First-principles data

YCo3Zn2 [P6/mmm] | r2SCAN | density: 7.46 g/cm3 | E_hull (compound itself excluded from the hull): 56 meV per atom | cohesive energy (E_coh): 3.71 eV atom⁻¹ | electronic density of states at the Fermi level N(E_F): 0.34 per eV per atom
tetragonal Ca2HfPbO6 [P4/mmm, tetragonal] | PBEsol0 | calculated minimum direct energy gap: 3.745 eV